Simulation summary

| Crystal | Symmetry | Method | Result |
|---|---|---|---|
| IrRu3 | P6_3/mmc | HISS | volume of the unit cell (Z = 2) 105.5 Å³ |
| BaH2 | Fm-3m | PBEsol | conventional cell volume 244.3 Å³; number of formula units Z 4 |
| Ho2Rh3Ge | R-3m | r²SCAN | cell volume (hexagonal axes, 18 atoms) 312.5 Å³ |
| Cr6Co7Ga16 | Fm-3m | PBE | cell volume V (116 atoms) 1601 Å³ |
| Ni3Al4 | C2/m | EAM (force field) | conventional cell volume 194.6 Å³; number of atoms in the cell 14 |
| Ca2VO3 | Immm | PBEsol | conventional cell volume (12 atoms) 142.9 Å³ |
| Ce3ThO8 | Cmmm | r²SCAN | cell volume V 329.3 Å³; number of formula units Z 2 |
| K2NaScP2 | Ibam | r²SCAN | volume of the unit cell 661.4 Å³; number of formula units Z 4; volume per atom 27.56 Å³ |
| Ba2TiSnO6 | P4/mmm | PBE | unit cell volume 138.9 Å³; number of formula units Z 1 |
| Ti2CS MAX phase | - | r²SCAN | unit cell volume (8 atoms) 99.68 Å³ |
| rutile TiO2 | - | rigid-ion Morse (force field) | cell volume V 62.80 Å³; number of atoms in the cell 6 |
| LiCrGe2O6 pyroxene | - | r2SCAN+U, at 300 K with vibrations | volume of the conventional unit cell 439.2 Å³; number of atoms in the cell 40; volume per atom 10.98 Å³ |
| InAlBAs3 | P3m1 | r²SCAN | volume of the unit cell (Z = 1) 129.6 Å³; volume per atom 21.60 Å³ |
| FeCo2Ge4 | C2/m | r²SCAN | unit cell volume 202.9 Å³; number of formula units Z 2 |
| La2PtPdP2 | P-6m2 | BLYP | cell volume 136.9 Å³; number of atoms in the cell 6 |
| CdSnGeZnO4 | Pm | PBEsol | cell volume 112.7 Å³; number of formula units Z 1 |
| SrPtH2 | R-3m | HSE06 | volume of the unit cell (hexagonal axes, Z = 3) 203.9 Å³ |
| CuPt-ordered In2SbAs | - | MACE-MPA-0+D3(BJ) (machine-learned potential) | volume of the conventional unit cell (hexagonal axes) 380.8 Å³; number of formula units Z 3; volume per atom 31.74 Å³ |
| TeSe2 | R-3m | vdW-DF3-opt2 | unit cell volume (hexagonal axes) 251.4 Å³; number of formula units Z 3; volume per atom 27.94 Å³ |
| Hf2ZrGeO8 | Amm2 | PBE | unit cell volume (24 atoms) 270.9 Å³ |
| Al4P3As | R-3m | HSE06 | unit cell volume (hexagonal axes, 24 atoms) 395.4 Å³ |
| LiCaF3 | Pm-3m | PBE | unit cell volume (Z = 1) 53.20 Å³ |
| Pb3GeO4 | Cm | rev-vdW-DF2 | volume of the unit cell 308.4 Å³; number of atoms in the cell 16 |
| AgAlS2 | C2/c | r²SCAN | unit cell volume (16 atoms) 336.4 Å³ |